First-principles data

According to DFT-r2SCAN, tetragonal intermetallic Sr2AuGa7 (P-4m2) has an absorption of a small sphere in water (400 to 700 nm) of 13 μm²/μm³ and an absorption of a small sphere in water (700 to 1350 nm) of 5.9 μm²/μm³. According to DFT-r2SCAN, cubic intermetallic Ca7Mg (Fm-3m) has an absorption of a small sphere in water (400 to 700 nm) of 77 μm²/μm³ and an absorption of a small sphere in water (700 to 1350 nm) of 5.2 μm²/μm³.